First-principles data

Formula & Symmetry & Functional & Result \\
\hline
Cu2SO4 (dicopper sulfate) & I41/amd & r²SCAN+U+rVV10 & unit cell volume 289.8 Å³; number of formula units Z 4 \\
C40 tantalum disilicide & - & PET-OMAD-S (machine-learned potential) & cell volume 128.8 Å³; number of formula units Z 3 \\
S & P3121 & r²SCAN+rVV10 & cell volume (3 atoms) 74.25 Å³ \\
phenacite-type trigermanium tetranitride & - & HSE06 & cell volume V (14 atoms) 171.5 Å³ \\
Mg2Pd3Sb & C2/m & SOGGA11 & unit cell volume 207.9 Å³; number of atoms in the cell 12 \\
La3V3Tl2C2 & P-4m2 & GGA-PBE & unit cell volume (Z = 1) 213.4 Å³ \\
Sn2Zn3O5 & Imm2 & AM05 & unit cell volume (Z = 2) 305.9 Å³; volume per atom 15.30 Å³ \\
Al4HfZrC5 & R3m & GGA-PBEsol & volume of the unit cell (hexagonal axes) 389.2 Å³; number of formula units Z 3 \\
LaNiSiN & P4/nmm & SevenNet-l3i5 (machine-learned potential) & volume of the unit cell (Z = 2) 124.3 Å³; volume per atom 15.54 Å³ \\
γ-Cu3Sn & - & r²SCAN+D3(BJ) & volume of the conventional unit cell (Z = 4) 219.8 Å³; volume per atom 13.74 Å³ \\
La3GdO6 & P3m1 & LDA & cell volume (10 atoms) 150.4 Å³; volume per atom 15.04 Å³ \\
Rh2VSn & I4/mmm & SCAN & cell volume V 120.2 Å³; number of formula units Z 2; volume per atom 15.03 Å³ \\